At the r²SCAN level, La2ZrRh4Sb3 in #115 shows an elastic shear modulus of 28.0 GPa, a Young modulus of 77.6 GPa, a lateral contraction ratio ν of 0.39, a calculated density of 8.77 g/cc, a bulk modulus under hydrostatic loading of 111 GPa and an elastic anisotropy (universal index) of 0.93.